r²SCAN gives monoclinic MgB$_{2}$O$_{4}$ in #15 a total magnetic moment of 0.00 μB per formula unit. r²SCAN gives Li3Tl in Fm-3m a net magnetic moment of 0.00 μB/formula unit. optB86b-vdW predicts that orthorhombic Tl$_{2}$P$_{2}$S$_{6}$ in #71 has a total magnetic moment of 0.00 μB per formula unit. r²SCAN predicts that Hg3TeS2 in C2 has a magnetic moment of 0.00 μB per formula unit.